DFT results

| Formula | Space group | Functional | Result |
|---|---|---|---|
| cadmium thioaluminate | I4/m | DFT (PBEsol) | volume of the unit cell (14 atoms) 309.6 Å³ |
| YbCO | C2/m | r2SCAN+rVV10 | volume of the unit cell (Z = 4) 159.5 Å³ |